crystal  symmetry  theory  remark  result
ScRuSn  I4/mmm  DFT-r2SCAN  -  elastic stiffness C11 187 GPa; elastic stiffness C12 60.8 GPa; elastic stiffness C13 43.8 GPa; elastic stiffness C33 170 GPa; elastic stiffness C44 21.1 GPa; elastic stiffness C66 90.9 GPa
Co6TiZr5  C2/m, monoclinic  DFT-r2SCAN  -  elastic stiffness C44 81.2 GPa; elastic stiffness C55 32.2 GPa; elastic stiffness C66 86.2 GPa; elastic stiffness C15 20.0 GPa; elastic stiffness C25 4.1 GPa; elastic stiffness C35 -20.7 GPa
AuCu4Sc5  P4/mmm, tetragonal  DFT-r2SCAN  -  elastic stiffness C11 146 GPa; elastic stiffness C12 74.1 GPa; elastic stiffness C13 78.0 GPa; elastic stiffness C33 145 GPa; elastic stiffness C44 53.3 GPa; elastic stiffness C66 52.3 GPa
Al2Ba2LaSb4  C2/m, monoclinic  r2SCAN+rVV10  -  elastic stiffness C11 69.2 GPa; elastic stiffness C12 22.2 GPa; elastic stiffness C13 21.9 GPa; elastic stiffness C22 61.4 GPa; elastic stiffness C23 34.3 GPa; elastic stiffness C33 61.2 GPa
CoP4Ru  P2/m, monoclinic  DFT-r2SCAN  -  elastic stiffness C11 391 GPa; elastic stiffness C12 143 GPa; elastic stiffness C13 90.6 GPa; elastic stiffness C22 267 GPa; elastic stiffness C23 55.1 GPa; elastic stiffness C33 469 GPa
AlBaGaSr  Amm2, orthorhombic  DFT-r2SCAN  -  elastic stiffness C11 71.2 GPa; elastic stiffness C12 9.1 GPa; elastic stiffness C13 17.5 GPa; elastic stiffness C22 49.4 GPa; elastic stiffness C23 22.3 GPa; elastic stiffness C33 23.6 GPa
YAgCr2O8  I-4  DFT-r2SCAN  -  elastic stiffness C11 163 GPa; elastic stiffness C12 79.1 GPa; elastic stiffness C13 77.7 GPa; elastic stiffness C33 149 GPa; elastic stiffness C44 38.0 GPa; elastic stiffness C66 47.4 GPa
CoFeLa2Si2  P-4m2, tetragonal  DFT-r2SCAN  -  elastic stiffness C11 138 GPa; elastic stiffness C12 13.1 GPa; elastic stiffness C13 34.9 GPa; elastic stiffness C33 46.9 GPa; elastic stiffness C44 24.4 GPa; elastic stiffness C66 83.2 GPa
BiSbTi4  I4mm, tetragonal  DFT-r2SCAN  -  elastic stiffness C11 122 GPa; elastic stiffness C12 68.7 GPa; elastic stiffness C13 66.3 GPa; elastic stiffness C33 192 GPa; elastic stiffness C44 28.5 GPa; elastic stiffness C66 93.6 GPa
CoNiSc4  C2/c, monoclinic  DFT-r2SCAN  elastically unstable  elastic stiffness C11 125 GPa; elastic stiffness C12 35.2 GPa; elastic stiffness C13 41.0 GPa; elastic stiffness C22 114 GPa; elastic stiffness C23 44.3 GPa; elastic stiffness C33 146 GPa
S4ScTa2  Imm2, orthorhombic  DFT-r2SCAN  -  elastic stiffness C11 230 GPa; elastic stiffness C12 54.8 GPa; elastic stiffness C13 57.9 GPa; elastic stiffness C22 207 GPa; elastic stiffness C23 52.0 GPa; elastic stiffness C33 212 GPa
GaNTa2  P6_3/mmc, hexagonal  DFT-r2SCAN  -  elastic stiffness C11 352 GPa; elastic stiffness C12 204 GPa; elastic stiffness C13 152 GPa; elastic stiffness C33 389 GPa; elastic stiffness C44 157 GPa